Computed values

r²SCAN+U run on Ca2FeSbO6 (I4/m) finished: energy offset ΔE to the next same-spin valence band = 0.14 eV
r²SCAN+rVV10 run on Ba2Bi (P4/nmm, #129) finished: energy offset ΔE to the next same-spin valence band = 0.00 eV
r2SCAN meta-GGA run on Ba2CuWO6 (I4/mmm, #139) finished: energy offset ΔE to the next same-spin valence band = 0.23 eV
r2SCAN meta-GGA run on copper metagermanate (P-1, #2) finished: energy offset ΔE to the next same-spin valence band = 0.01 eV